Calculations on W2RuB2 in P4/mbm with MS-B86bl (remark: doubtful: it includes the strain energy of another functional's geometry) yield a ΔEf of -0.23 eV/atom.
Calculations on La2NF in Fd-3m with r2SCAN yield a ΔEf of -2.28 eV/atom.
Calculations on RbGd3F10 in P63mc with r2SCAN yield a ΔEf of -4.23 eV/atom.
With r2SCAN, we obtain for Nb3Co3AlSnSb in Cm a ΔEf of -0.36 eV/atom.
With r2SCAN, we obtain for SrB2O3F2 in P31m a ΔEf of -3.21 eV/atom.
With r2SCAN, we obtain for SrPdF6 in R-3 a ΔEf of -2.54 eV/atom.
With r2SCAN+U+rVV10, we obtain for AgCoPO4 in P-1 a ΔEf of -1.75 eV/atom.
Calculations on W3Pb in C2/m with r2SCAN yield a ΔEf of 0.07 eV/atom.
Calculations on Sr2SiAl7 in P-4m2 with mBEEF yield a ΔEf of -0.25 eV/atom.
With LDA, we obtain for ordered GeS0.2Se0.4Te0.4 in R3m a ΔEf of -0.17 eV/atom.
Calculations on YCuMnGe2 in I-4m2 with MACE-MPA-0 (machine-learned potential) yield a ΔEf of -0.48 eV/atom.
Calculations on ordered Mg0.5Zn0.5Y2O4 in F-43m with MACE-MPA-0 (machine-learned potential) yield a ΔEf of -3.12 eV/atom.
With PBEsol, we obtain for InSbP2O8 in C2/m a ΔEf of -1.86 eV/atom.
Calculations on Zr2MnIn in Pmma with r2SCAN yield a ΔEf of -0.20 eV/atom.
Calculations on PbMn2S6 in P-31m with r2SCAN (remark: not the ground state) yield a ΔEf of -0.50 eV/atom.
With r2SCAN+rVV10, we obtain for Ba6NiHf5O18 in R-3m a ΔEf of -3.39 eV/atom.